DFT results

Within r2SCAN, Mg2GaTaN4 [No. 31] is found to have an elastic constant (C11) of 272 GPa, an elastic constant (C12) of 111 GPa, an elastic constant (C13) of 104 GPa, an elastic constant (C22) of 253 GPa, an elastic constant (C23) of 103 GPa and an elastic constant (C33) of 197 GPa.

Within r²SCAN+rVV10, C28H34CdN6O10 [No. 2] is found to have an elastic constant (C11) of 27.5 GPa, an elastic constant (C12) of 16.1 GPa, an elastic constant (C13) of 14.5 GPa, an elastic constant (C22) of 32.2 GPa, an elastic constant (C23) of 19.9 GPa and an elastic constant (C33) of 26.1 GPa.

Within r²SCAN+rVV10, C11H13CuN5O4 [No. 2] is found to have an elastic constant (C24) of -6.1 GPa, an elastic constant (C25) of -3.0 GPa, an elastic constant (C26) of 2.0 GPa, an elastic constant (C34) of -2.8 GPa, an elastic constant (C35) of 3.4 GPa and an elastic constant (C36) of -2.9 GPa.

Within r2SCAN, Hf5TiC6 [No. 12] is found to have an elastic constant (C11) of 498 GPa, an elastic constant (C12) of 117 GPa, an elastic constant (C13) of 121 GPa, an elastic constant (C22) of 497 GPa, an elastic constant (C23) of 121 GPa and an elastic constant (C33) of 494 GPa.

Y3WO7 [No. 20] was studied in r²SCAN+U, where its elastic constant (C11) equals 219 GPa, its elastic constant (C12) equals 85.8 GPa, its elastic constant (C13) equals 116 GPa, its elastic constant (C22) equals 312 GPa, its elastic constant (C23) equals 122 GPa and its elastic constant (C33) equals 318 GPa.

La2Zn5Al3 [Ibam] was studied in r2SCAN, where its elastic constant (C11) equals 122 GPa, its elastic constant (C12) equals 56.8 GPa, its elastic constant (C13) equals 55.6 GPa, its elastic constant (C22) equals 133 GPa, its elastic constant (C23) equals 43.0 GPa and its elastic constant (C33) equals 133 GPa.

Within r²SCAN+rVV10, C10H20MgO12 [No. 2] is found to have an elastic constant (C11) of 41.8 GPa, an elastic constant (C12) of 26.4 GPa, an elastic constant (C13) of 28.4 GPa, an elastic constant (C22) of 37.9 GPa, an elastic constant (C23) of 23.8 GPa and an elastic constant (C33) of 35.3 GPa.

Within r2SCAN, TiFe2B4 [No. 71] is found to have an elastic constant (C44) of 188 GPa, an elastic constant (C55) of 190 GPa and an elastic constant (C66) of 197 GPa.

Ca2YMgTe4 [No. 10] was studied in r²SCAN+rVV10, where its elastic constant (C11) equals 84.0 GPa, its elastic constant (C12) equals 27.3 GPa, its elastic constant (C13) equals 35.2 GPa, its elastic constant (C22) equals 86.3 GPa, its elastic constant (C23) equals 34.2 GPa and its elastic constant (C33) equals 74.3 GPa.

Within r2SCAN, Sr2Ni5Cu5 [Pmmm] is found to have an elastic constant (C44) of 44.6 GPa, an elastic constant (C55) of 53.2 GPa and an elastic constant (C66) of 62.6 GPa.

Within r2SCAN, Na6Ge2S7 [No. 15] is found to have an elastic constant (C44) of 15.5 GPa, an elastic constant (C55) of 16.5 GPa, an elastic constant (C66) of 13.1 GPa, an elastic constant (C15) of -2.7 GPa, an elastic constant (C25) of -2.1 GPa and an elastic constant (C35) of 4.0 GPa.

C22H26F4I2N4O2 [P-1] was studied in r²SCAN+rVV10, where its elastic constant (C24) equals 2.9 GPa, its elastic constant (C25) equals -1.6 GPa, its elastic constant (C26) equals 0.8 GPa, its elastic constant (C34) equals -0.7 GPa, its elastic constant (C35) equals 4.6 GPa and its elastic constant (C36) equals -2.0 GPa.

Within r2SCAN, AgScTiS4 [No. 74] is found to have an elastic constant (C44) of 33.3 GPa, an elastic constant (C55) of 36.7 GPa and an elastic constant (C66) of 17.2 GPa.

Within r²SCAN+rVV10, Ba2As [No. 139] is found to have an elastic constant (C11) of 51.9 GPa, an elastic constant (C12) of 6.8 GPa, an elastic constant (C13) of 19.8 GPa, an elastic constant (C33) of 77.6 GPa, an elastic constant (C44) of 12.4 GPa and an elastic constant (C66) of 20.5 GPa.

Within r²SCAN+U, Ni5O8 [No. 12] is found to have an elastic constant (C44) of 115 GPa, an elastic constant (C55) of 54.9 GPa, an elastic constant (C66) of 61.2 GPa, an elastic constant (C15) of 44.4 GPa, an elastic constant (C25) of 4.2 GPa and an elastic constant (C35) of 4.5 GPa.

Zr3Co3Ga [Cmcm] was studied in r2SCAN, where its elastic constant (C11) equals 208 GPa, its elastic constant (C12) equals 139 GPa, its elastic constant (C13) equals 131 GPa, its elastic constant (C22) equals 206 GPa, its elastic constant (C23) equals 138 GPa and its elastic constant (C33) equals 193 GPa.